Calculated properties

| formula | space group | functional | remark | result |
|---|---|---|---|---|
| Al9Nb2Mo | Fmmm, orthorhombic | PET-MAD-S 1.6 (machine-learned potential) | - | lowest optical phonon at the zone centre (negative if imaginary) 95.26 cm⁻¹ |
| NbPtGe | Pnma | r²SCAN | - | mean Bader charge (Nb) 1.20 e; mean Bader charge (Pt) -1.10 e; mean Bader charge (Ge) -0.10 e |
| Sn3Cu2SiN4 | P2_1, monoclinic | r2SCAN+rVV10 | the magnetic order is undecided | largest atomic moment 0.26 μB; magnetisation 0.01 T; size of the spin polarisation at Fermi level 12 %; lead of parallel spins over the best other order 1 meV per magnetic atom |
| PtBi2 (platinum dibismuthide) | Pbca, orthorhombic | r2SCAN+rVV10 | - | formation energy -0.27 eV/atom |